Simulation summary

trigonal C₆H₁₈Cl₂N₁₈NiO₄ [P3] by r2SCAN+rVV10 => energy above hull 424 meV/atom, cohesive energy 4.02 eV/atom, density 2.01 g/cm³
Ba3ZnNp2O9 [P-3m1] by r²SCAN => energy above hull 37 meV/atom, cohesive energy 5.86 eV/atom, density 7.83 g/cm³, formation energy with spin-orbit coupling -3.092 eV/atom
triclinic Fe₂PaTiO₆ [P1] by r2SCAN+U => energy above hull 115 meV/atom, density 6.67 g/cm³, formation energy with spin-orbit coupling -2.720 eV/atom
CsB3O5 [P212121] by r²SCAN => energy above hull 0.0 meV/atom, cohesive energy 6.31 eV/atom, density 3.31 g/cm³ [expt.: density = 3.357 g/cm³ (single crystal, calculated from X-ray cell)]
monoclinic Rb₄N₂Br₃ [C2/c] by r2SCAN+rVV10 => energy above hull 51 meV/atom, cohesive energy 3.28 eV/atom, density 3.25 g/cm³
tetragonal RbGa₃ [I-4m2] by r²SCAN => energy above hull 0.0 meV/atom, cohesive energy 2.54 eV/atom, density 4.96 g/cm³
triclinic C₁₆H₂₀Cl₂NiO₁₀ [P-1] by r2SCAN+rVV10 => energy above hull 202 meV/atom, cohesive energy 4.73 eV/atom, density 1.75 g/cm³